At the r²SCAN level, CsPrCr2O8 (P-3m1) (remark: 4f levels left out) shows a distance to the convex hull of 1 meV atom⁻¹ and a density of 3.34 g cm⁻³.

At the r2SCAN+rVV10 level, rhombohedral TlAsTe2 (No. 160) shows a distance to the convex hull of 23 meV atom⁻¹, a cohesive energy of 2.72 eV/atom, a density of 7.30 g cm⁻³ and a SOC-corrected formation energy of -0.090 eV/atom.

According to r2SCAN+rVV10, trigonal Mg3In2S6 (No. 156) has a distance to the convex hull of 106 meV atom⁻¹, a cohesive energy of 3.84 eV/atom and a density of 3.25 g cm⁻³.

According to r2SCAN+U, monoclinic Li2CuCo2O6 (No. 12) (remark: One compound that might be among its lowest competing phases, Cu5Co19O32 (structure by analogy, space group R3m, with 56 atoms in its primitive cell), went uncalculated, so the energy above the hull may be too low) has a distance to the convex hull of 58 meV atom⁻¹.

Measurements on Ti(IO3)4 (phase not stated) find a density of 4.08 g/cm³ (305 K, pycnometry). According to r2SCAN+rVV10, triclinic titanium(IV) iodate (No. 2) has a distance to the convex hull of 0.0 meV atom⁻¹, a cohesive energy of 3.49 eV/atom, a density of 5.03 g cm⁻³ and a SOC-corrected formation energy of -0.830 eV/atom.

At the r2SCAN+U level, monoclinic Mn3Ga2O8 (No. 12) shows a distance to the convex hull of 12 meV atom⁻¹ and a density of 5.08 g cm⁻³.

At the r2SCAN+rVV10 level, monoclinic Tl2TaBr2Cl4 (No. 12) shows a distance to the convex hull of 24 meV atom⁻¹, a cohesive energy of 3.69 eV/atom, a density of 5.91 g cm⁻³ and a SOC-corrected formation energy of -1.281 eV/atom.

At the r²SCAN level, cubic NaBa2CuH6 (No. 225) shows a distance to the convex hull of 39 meV atom⁻¹, a cohesive energy of 2.73 eV/atom and a density of 4.55 g cm⁻³.

At the r2SCAN+rVV10 level, triclinic TbPSe4 (No. 2) (remark: 4f levels left out) shows a distance to the convex hull of 0.0 meV atom⁻¹ and a density of 5.19 g cm⁻³.

At the r²SCAN level, tetragonal ordered Na0.5Li0.5Cl (No. 123) shows a distance to the convex hull of 34 meV atom⁻¹, a cohesive energy of 3.36 eV/atom and a density of 2.13 g cm⁻³.

According to r2SCAN+U, monoclinic Zn2CoPoO6 (No. 15) has a distance to the convex hull of 79 meV atom⁻¹, a density of 6.77 g cm⁻³ and a SOC-corrected formation energy of -1.222 eV/atom.

According to r2SCAN+rVV10, rhombohedral Ca2LaPaSe6 (No. 146) has a distance to the convex hull of 87 meV atom⁻¹, a cohesive energy of 5.15 eV/atom, a density of 5.06 g cm⁻³ and a SOC-corrected formation energy of -1.980 eV/atom.

According to r2SCAN+rVV10, cubic Rb2LiBiCl6 (No. 225) has a distance to the convex hull of 23 meV atom⁻¹, a cohesive energy of 3.25 eV/atom, a density of 3.56 g cm⁻³ and a SOC-corrected formation energy of -1.831 eV/atom.

According to r2SCAN+rVV10, Mg4MnTe4S (I-4) has a distance to the convex hull of 36 meV atom⁻¹, a cohesive energy of 3.42 eV/atom, a density of 3.79 g cm⁻³ and a SOC-corrected formation energy of -1.027 eV/atom.

At the r2SCAN+rVV10 level, C15H9NO6 (P-1) shows a distance to the convex hull of 340 meV atom⁻¹, a cohesive energy of 5.36 eV/atom and a density of 1.69 g cm⁻³.

At the r²SCAN level, rhombohedral NaYZn(SO4)3 (No. 161) shows a distance to the convex hull of 33 meV atom⁻¹, a cohesive energy of 4.74 eV/atom and a density of 3.00 g cm⁻³.

According to r2SCAN+rVV10, monoclinic BaAgAsSe3 (No. 12) has a distance to the convex hull of 78 meV atom⁻¹, a cohesive energy of 3.63 eV/atom and a density of 5.53 g cm⁻³.

According to r²SCAN, tetragonal RaMg2RuH8 (No. 131) has a distance to the convex hull of 0.0 meV atom⁻¹, a cohesive energy of 2.98 eV/atom, a density of 4.65 g cm⁻³ and a SOC-corrected formation energy of -0.487 eV/atom.

At the r2SCAN+U level, monoclinic Sr2CrAmO6 (No. 14) shows a distance to the convex hull of 22 meV atom⁻¹, a density of 7.10 g cm⁻³ and a SOC-corrected formation energy of -2.956 eV/atom.

According to r2SCAN+rVV10, monoclinic RbKSiSe2S (No. 12) has a distance to the convex hull of 6 meV atom⁻¹, a cohesive energy of 3.71 eV/atom and a density of 3.11 g cm⁻³.

At the r2SCAN+rVV10 level, C12H10Cl2HgN4 (P-1) shows a distance to the convex hull of 284 meV atom⁻¹, a cohesive energy of 4.82 eV/atom, a density of 2.43 g cm⁻³ and a SOC-corrected formation energy of -0.047 eV/atom.

At the r2SCAN+U level, Na4BaCu3F12 (Im-3) shows a distance to the convex hull of 31 meV atom⁻¹ and a density of 4.17 g cm⁻³.

According to r2SCAN+rVV10, monoclinic CsCu2I2Br (No. 11) has a distance to the convex hull of 34 meV atom⁻¹, a cohesive energy of 3.02 eV/atom, a density of 5.12 g cm⁻³ and a SOC-corrected formation energy of -0.771 eV/atom.

According to r2SCAN+rVV10, trigonal Fr3H2Br (No. 164) has a distance to the convex hull of 30 meV atom⁻¹, a density of 5.44 g cm⁻³ and a SOC-corrected formation energy of -0.788 eV/atom.

At the r2SCAN+U level, U3O6S2 (Amm2) shows a distance to the convex hull of 206 meV atom⁻¹ and a density of 7.52 g cm⁻³.

At the r2SCAN+rVV10 level, KNaBa2I6 (R3) shows a distance to the convex hull of 75 meV atom⁻¹, a cohesive energy of 3.34 eV/atom, a density of 3.84 g cm⁻³ and a SOC-corrected formation energy of -1.799 eV/atom.

According to r²SCAN, monoclinic ZnSnGe2O6 (No. 15) has a distance to the convex hull of 106 meV atom⁻¹, a cohesive energy of 4.57 eV/atom, a density of 4.82 g cm⁻³ and a SOC-corrected formation energy of -1.610 eV/atom.

In experiments on FeBO3 (trigonal, R-3c), the density is 4.28 g/cm³ (298 K, X-ray density). At the r2SCAN+U level, monoclinic iron borate (No. 14) shows a distance to the convex hull of 132 meV atom⁻¹ and a density of 3.48 g cm⁻³.

At the r2SCAN+rVV10 level, monoclinic Ag2GeF8 (No. 12) shows a distance to the convex hull of 39 meV atom⁻¹, a cohesive energy of 3.50 eV/atom and a density of 5.18 g cm⁻³.

According to r²SCAN, orthorhombic AmVO4 (No. 70) has a distance to the convex hull of 0.0 meV atom⁻¹, a cohesive energy of 6.07 eV/atom, a density of 6.95 g cm⁻³ and a SOC-corrected formation energy of -3.039 eV/atom.

At the r²SCAN level, monoclinic Na3PrPm2S6 (No. 12) (remark: 4f levels left out) shows a distance to the convex hull of 1 meV atom⁻¹ and a density of 3.93 g cm⁻³.

Experiment gives SrAlSiN3 (orthorhombic, Cmc21) a density of 4.145 g/cm³ (calculated from X-ray cell). According to r²SCAN, monoclinic SrAlSiN3 (No. 4) has a distance to the convex hull of 6 meV atom⁻¹, a cohesive energy of 5.54 eV/atom and a density of 4.18 g cm⁻³.